First-principles data

Calculations on Mg12Zn3InSe16 [R3m] with r²SCAN yield a calculated E_gap of 0.43 eV.
With HSE, we obtain for CaB2H8 [Pmna] a calculated E_gap of 1.57 eV.